DFT results

Within r2SCAN+rVV10 and PBEsol, CsGd2Ag3Se5 in Cmcm is found to have an ion-clamped dielectric constant of 8.75, a vibrational part of the static dielectric constant of 5.91, a refr. index of 2.96, a birefringence Δn of 0.199, a normal-incidence reflectance below the band gap of 0.245 and an electronic part of the polarisability (αel) of 49.8 Å³ per formula unit.